First-principles data

Compound & Space group & measured & Functional & Formation energy from the elements [eV per atom] \\
\hline
2H-tungsten diselenide & - & formation enthalpy -190.2 kJ/mol (298.15 K, third-law evaluation of vapour pressures at 1173-1423 K, uncertainty 10 kJ/mol, Knudsen effusion) & SCAN & -0.53 \\
B3 beryllium selenide & - & - & HSE06 & -0.94 \\
antiperovskite Ba3SnO & Pm-3m & - & PBEsol+D3 & -1.50 \\
BrI$_3$Np & Cmcm & - & r2SCAN+rVV10 & -1.17 \\
rock-salt LaS & Fm-3m & formation enthalpy -472.4 kJ/mol (cubic, 298 K) & r2SCAN & -2.44 \\
RbOs2O6 & Fd-3m & - & LDA & -1.53 \\
Hg2Br3I & Cm & - & LDA & -0.68 \\
Ca4AsPO & I4mm & - & r2SCAN & -1.93 \\
Sc2VZnN & P4/mmm & - & PET-OMat-S (machine-learned potential) & -0.84 \\
Al$_5$As$_3$PSb & R3m & - & PET-OMat-S (machine-learned potential) & -0.41 \\
Sc2ZrAuCu2Al3 & Amm2 & - & HSE06 & -0.55 \\
CoIr$_3$V$_4$ & I4/mmm & - & r2SCAN & -0.43 \\
CaMnZnP & P4/nmm & - & r2SCAN & -0.63 \\
AsCoO$_4$ & Imma & - & r2SCAN & -1.25 \\
Rb3In(IO3)6 & P-1 & - & r2SCAN & -0.83 \\
Co$_4$Cu$_3$Ni & Immm & - & SevenNet-l3i5 (machine-learned potential) & 0.05 \\
CrCu$_2$Na$_2$Se$_4$ & C2/m & - & r2SCAN & -0.77 \\
C$_{14}$H$_{14}$OSe & P$\bar{1}$ & - & r2SCAN+rVV10 & -0.08 \\
Ba3Pd4Al7 & C2/m & - & r2SCAN & -0.58 \\
o-MoPRu & - & - & r2SCAN & -0.56 \\
Hf$_3$Mo$_2$Pd & Cmmm & - & r2SCAN & -0.28 \\
Au$_2$CdSiTe$_4$ & I$\bar{4}$2m & - & PBEsol+D3(BJ) & 0.01 \\
Ca$_6$O$_9$Sc$_2$ & P$\bar{3}$m1 & - & r2SCAN & -3.37 \\
Co$_2$NiP & I$\bar{4}$ & - & r2SCAN & -0.31 \\